Computed values

Formula, Symmetry, Theory, Result
ordered Mg₀.₅Zn₁.₅Zr, "P4/mmm, No. 123", r²SCAN, real part of the dielectric function at 633 nm 1.0; absorptive part ε_2 of the complex permittivity for 633 nm light 18
Pd₆ThY, "P4/mmm, No. 123", r²SCAN, real part of the dielectric function at 633 nm 24; absorptive part ε_2 of the complex permittivity for 633 nm light 24
Ca₂N₂Br, "C2/c, No. 15", r²SCAN, real part of the dielectric function at 633 nm 3.1; absorptive part ε_2 of the complex permittivity for 633 nm light 0.09
Rh₄NiY₂B₄, "Fmmm, No. 69", r²SCAN, real part of the dielectric function at 633 nm -0.14; absorptive part ε_2 of the complex permittivity for 633 nm light 20
AlNbTiC, "P6₃mc, No. 186", r²SCAN, real part of the dielectric function at 633 nm 4.4; absorptive part ε_2 of the complex permittivity for 633 nm light 16
RhMg₂Ca, "Cmcm, No. 63", r²SCAN, real part of the dielectric function at 633 nm -8.8; absorptive part ε_2 of the complex permittivity for 633 nm light 13
RuV₂Ti₂, "I4/mmm, No. 139", r²SCAN, real part of the dielectric function at 633 nm 8.2; absorptive part ε_2 of the complex permittivity for 633 nm light 29
BiPd₄SrAs₂, "P4/mmm, No. 123", r²SCAN, real part of the dielectric function at 633 nm -1.7; absorptive part ε_2 of the complex permittivity for 633 nm light 11
Bi₄BaO₆Cl₂, "I4/mmm, No. 139", r2SCAN+rVV10, real part of the dielectric function at 633 nm 6.3; absorptive part ε_2 of the complex permittivity for 633 nm light 1.1
TiPtGa, P63/mmc, r²SCAN, real part of the dielectric function at 633 nm -0.41; absorptive part ε_2 of the complex permittivity for 633 nm light 19
Zn₃Fe₅, "Cmmm, No. 65", r²SCAN, real part of the dielectric function at 633 nm -8.7; absorptive part ε_2 of the complex permittivity for 633 nm light 21
Lu5Ni19B6, P6/mmm, r²SCAN, real part of the dielectric function at 633 nm -6.6; absorptive part ε_2 of the complex permittivity for 633 nm light 22
Al₂IrRh, "Fm3̄m, No. 225", r²SCAN, absorptive part ε_2 of the complex permittivity for 633 nm light 15
Zn₃RhLa₂Ge₄, "P4̄m2, No. 115", r²SCAN, real part of the dielectric function at 633 nm -6.0; absorptive part ε_2 of the complex permittivity for 633 nm light 25
La2IrB10, Pbam, r²SCAN, real part of the dielectric function at 633 nm 7.0; absorptive part ε_2 of the complex permittivity for 633 nm light 11
Ga₄Ru₂NiSc, "R3̄m, No. 166", r²SCAN, real part of the dielectric function at 633 nm -1.9; absorptive part ε_2 of the complex permittivity for 633 nm light 22